{"formula": "Fe2OF3", "sg": "Cmcm", "xc": "r2SCAN+U shifted to the HSE06 gap", "calculated absorption onset relative to the band gap [eV]": 1.79, "direct absorption edge (α = 10 μm⁻¹) [eV]": 3.19, "direct absorption coefficient at 589 nm [per μm]": 0.00, "ideal solar cell efficiency for a 0.5 μm thick absorber with direct absorption only [%]": 1.6}
{"formula": "K2ThBr8", "sg": "C2/m", "xc": "r2SCAN+rVV10 shifted to the HSE06 gap", "calculated absorption onset relative to the band gap [eV]": 0.53, "direct absorption edge (α = 10 μm⁻¹) [eV]": 3.71, "direct absorption coefficient at 589 nm [per μm]": 0.00}
{"formula": "Cs3Pb2NpS6", "sg": "C2/m", "xc": "r2SCAN+rVV10 shifted to the HSE06 gap", "calculated absorption onset relative to the band gap [eV]": 0.18, "direct absorption edge (α = 10 μm⁻¹) [eV]": 2.39, "direct absorption coefficient at 589 nm [per μm]": 5.4, "ideal solar cell efficiency for a 0.5 μm thick absorber with direct absorption only [%]": 25.6}
{"formula": "Tl4CePu3S8", "sg": "R-3m", "xc": "r2SCAN+rVV10 shifted to the HSE06 gap", "calculated absorption onset relative to the band gap [eV]": 0.13, "direct absorption edge (α = 10 μm⁻¹) [eV]": 3.15, "direct absorption coefficient at 589 nm [per μm]": 0.00, "ideal solar cell efficiency for a 0.5 μm thick absorber with direct absorption only [%]": 10.5}
{"formula": "AgOF2", "sg": "C2", "xc": "r2SCAN+rVV10 shifted to the HSE06 gap", "calculated absorption onset relative to the band gap [eV]": 0.03, "direct absorption edge (α = 10 μm⁻¹) [eV]": 2.62, "direct absorption coefficient at 589 nm [per μm]": 0.00, "ideal solar cell efficiency for a 0.5 μm thick absorber with direct absorption only [%]": 11.6}
{"formula": "Cd2PdBr8", "sg": "C2/m", "xc": "r2SCAN+rVV10 shifted to the HSE06 gap", "calculated absorption onset relative to the band gap [eV]": 0.11, "direct absorption edge (α = 10 μm⁻¹) [eV]": 1.81, "direct absorption coefficient at 589 nm [per μm]": 65, "ideal solar cell efficiency for a 0.5 μm thick absorber with direct absorption only [%]": 25.9}
{"formula": "C14H17N3O4S", "sg": "P-1", "xc": "r2SCAN+rVV10 shifted to the HSE06 gap", "calculated absorption onset relative to the band gap [eV]": 0.08, "direct absorption edge (α = 10 μm⁻¹) [eV]": 2.89, "direct absorption coefficient at 589 nm [per μm]": 0.00, "ideal solar cell efficiency for a 0.5 μm thick absorber with direct absorption only [%]": 5.6}
{"formula": "AcBiCd2O6", "sg": "R3", "xc": "r2SCAN shifted to the HSE06 gap", "calculated absorption onset relative to the band gap [eV]": 0.75, "direct absorption edge (α = 10 μm⁻¹) [eV]": 3.37, "direct absorption coefficient at 589 nm [per μm]": 0.00, "ideal solar cell efficiency for a 0.5 μm thick absorber with direct absorption only [%]": 5.2}